According to r2SCAN meta-GGA, Au4 Sb3 Sn1 in Pm-3m has a permittivity at 633 nm (ε1) of -28 and a permittivity at 633 nm (ε2) of 26.

At the r2SCAN meta-GGA level, Al1 La1 in Pbcm shows a permittivity at 633 nm (ε1) of -3.7 and a permittivity at 633 nm (ε2) of 27.

According to r2SCAN meta-GGA, Ga2 Ni1 in Fm-3m has a permittivity at 633 nm (ε1) of -6.0 and a permittivity at 633 nm (ε2) of 9.3.

According to r2SCAN meta-GGA, Co1 Cr1 Ga1 Ru1 in F-43m has a permittivity at 633 nm (ε1) of 12 and a permittivity at 633 nm (ε2) of 31.